{"formula": "barium indium phosphide BaInP", "sg": "P3m1", "xc": "DFT-r2SCAN", "crystallographic density Dx [g/cm³]": 4.980, "average nearest-neighbor distance ⟨dNN⟩ [Å]": 2.904, "lattice parameter along the a axis [Å]": 4.338, "c-axis lattice parameter [Å]": 5.793, "mean distance d_avg of the 3 nearest atoms from the Ba site [Å]": 3.156}
{"formula": "CaCoSi2O6 pyroxene", "xc": "r2SCAN+U", "distance to the convex hull [meV/atom]": 0.0, "crystallographic density Dx [g/cm³]": 3.75}
{"formula": "NbO2I", "sg": "Pnma", "case": "300 K", "xc": "r2SCAN+rVV10", "median group velocity of heat-carrying phonons along the direction of highest thermal conductivity [km s⁻¹]": 2.3, "median phonon lifetime (heat-carrying modes, κ_max direction) [ps]": 14}
{"formula": "potassium uranium oxide K2U2O7", "sg": "P21/c", "xc": "r2SCAN shifted to the HSE06 gap + spin-orbit coupling", "direct absorption onset at α = 1 μm⁻¹ [eV]": 3.47, "calculated excess of the optical onset over the energy gap [eV]": 0.37, "direct absorption onset at α = 10 μm⁻¹ [eV]": 4.09, "coefficient of direct absorption for 589 nm light [per μm]": 0.00, "theoretical maximum power conversion efficiency of a 0.5 μm thick solar cell from direct absorption [%]": 1.6}
{"formula": "bismuth magnesium oxide Bi2MgO6", "sg": "P42/mnm", "case": "300 K", "xc": "DFT-r2SCAN", "phonon thermal conductivity (κph) [W/m-K]": 13, "phonon thermal conductivity of the isotopically pure crystal [W/m-K]": 13, "κL at 100 nm grain size [W/m-K]": 7.2, "phononic thermal diffusivity [mm²/s]": 5.3, "volumetric heat capacity at constant volume [MJ/(m³ K)]": 2.54, "heat-capacity-weighted phonon–phonon linewidth in per cent of frequency": 1.2}
{"formula": "BaMnRuAs2", "sg": "I-4m2", "xc": "DFT-r2SCAN", "formation energy from the elements [eV atom⁻¹]": -0.78}
{"formula": "alpha-SrSiO3", "sg": "C2/c", "case": "La on Sr's site, site 8f at 0.09 0.24 0.5", "xc": "r2SCAN with HSE06 band edges", "remark": "further charges may be stable", "N_unpaired (q = +1)": 0.00, "N_unpaired (q = 0)": 1}
{"formula": "calcium cadmium germanide CaCdGe", "sg": "P4/nmm", "case": "constrained to the CaMgGe lattice", "xc": "SCAN", "D(E) averaged from about 0.2 eV below to about 0.2 eV above EF [states/eV per atom]": 0.181}
{"formula": "BaMoO4Cl", "sg": "C2/m", "xc": "r2SCAN+rVV10", "electron effective mass m* [m0]": 14.00}
{"formula": "tantalum vanadium sulfide Ta3VS6", "sg": "P6322", "xc": "DFT-r2SCAN", "NN V–S separation [Å]": 2.43, "NN Ta–S separation [Å]": 2.47}
{"formula": "scandium titanium oxide Sc2Ti2O7", "sg": "Fd-3m", "xc": "DFT-r2SCAN", "V/N [A^3/atom]": 10.7}
{"formula": "cesium gold oxide Cs7Au5O2", "sg": "Immm", "xc": "r2SCAN + spin-orbit coupling", "remark": "The undoped crystal's own electrons and holes change the coefficient by 10 μV/K or more up to 10¹⁹ per cm³ at 900 K, and the second set's often at heavier doping and lower temperature too. Those values, of which some even have their sign reversed, hang on the gap, and on giving electrons and holes the same relaxation time. r2SCAN usually makes a gap too narrow. HSE06 gives these bands a gap of 1.71 eV", "σa/τ (undoped, 600 K) [×10¹⁸ per Ω m s]": 0.0010, "σa/τ (undoped, 900 K) [×10¹⁸ per Ω m s]": 0.037, "intrinsic b-axis conductivity normalised by the relaxation time τ at 600 K [×10¹⁸ per Ω m s]": 0.00099, "intrinsic b-axis conductivity normalised by the relaxation time τ at 900 K [×10¹⁸ per Ω m s]": 0.037, "intrinsic σ/τ along c at 600 K [×10¹⁸ per Ω m s]": 0.00049, "intrinsic σ/τ along c at 900 K [×10¹⁸ per Ω m s]": 0.016}
{"formula": "Th6Mn23-type Yb6Fe23", "xc": "DFT-r2SCAN", "C_abs/V of a small sphere in water (400–700 nm) [μm²/μm³]": 15, "C_abs/V of a small sphere in water (700–1350 nm) [μm²/μm³]": 5.5}
{"formula": "europium silver silicide EuAg2Si2", "sg": "I4/mmm", "xc": "DFT-r2SCAN", "remark": "metallic, and in good metals electrons carry most of the heat", "electronic thermal conductivity at room temperature from the Wiedemann–Franz law (PBEsol) [W/m-K]": 61, "B/G": 1.67, "speed of longitudinal sound waves [km s⁻¹]": 4.59, "sound velocity vT (shear mode) [km s⁻¹]": 2.65, "vm [km s⁻¹]": 2.94, "Debye temperature θD [K]": 326, "minimum phonon thermal conductivity [W/m-K]": 0.76}
{"formula": "Si2N2O", "sg": "Cmc21", "xc": "DFT-r2SCAN", "lowest optical phonon frequency at Γ (imaginary shown as negative) [cm-1]": 184.9, "average lattice thermal conductivity at room temperature [W/m-K]": 93.28, "isotopically pure lattice thermal conductivity κ_pure at room temperature, averaged over x, y and z [W/m-K]": 94.88}
{"formula": "amorphous Ta56Hf17Al15Zr12 oxide", "xc": "r2SCAN+rVV10", "remark": "a learned potential made the glass", "dens. [g/cm³]": 7.237, "tensile modulus [GPa]": 111.867, "avg. CN of cations": 5.726, "mean bond length ⟨d⟩ [Å]": 1.995, "formation energy per atom (E_form) [eV atom⁻¹]": -3.228}
{"formula": "MnFe3", "sg": "Pm-3n", "xc": "MEAM (force field)", "remark": "doubtful: the cell and its end members may not have kept one structure", "enthalpy of mixing ΔH_mix with respect to pure Pm-3n manganese and Pm-3n iron [meV/atom]": -35.07}
{"formula": "Zn2SnGeN4", "sg": "I-4", "xc": "DFT-r2SCAN", "V/N [A^3/atom]": 12.4}
{"formula": "La2PSe", "sg": "R-3m", "xc": "r2SCAN+rVV10", "V/N [A^3/atom]": 27.9}
{"formula": "cubic BP (110) on a tetragonal Ga2AsP (112) [zincblende (110)] substrate", "xc": "r2SCAN+rVV10 with HSE06 band edges", "valence band discontinuity ΔEv (positive if higher in BP) [eV]": 0.0456, "conduction band discontinuity ΔEc (positive if higher in BP) [eV]": 0.236}
{"formula": "rock-salt AgCl", "sg": "Fm-3m", "xc": "optB88-vdW", "lattice parameter along the a axis [Å]": 5.566, "experiment": "a = 5.54 Å"}
{"formula": "AcCuTeO6", "sg": "P312", "xc": "DFT-r2SCAN", "remark": "without LO-TO splitting", "ω_max(Γ) [cm-1]": 709}
{"formula": "layered perovskite BaLa2In2O7", "case": "In_La center, at the chemical potential limit most favorable to the defect", "xc": "r2SCAN with HSE06 band edges", "formation energy (charge 0, Fermi level at VBM) [eV]": 0.93, "formation energy (charge -1, Fermi level at VBM) [eV]": 4.74, "formation energy (charge -2, Fermi level at VBM) [eV]": 7.49}
{"formula": "Ba5Si2Te", "sg": "I4/mcm", "xc": "DFT-r2SCAN", "slope of ln(magnetic moment) vs. ln(volume)": -7.13, "bulk modulus B [GPa]": 22.5}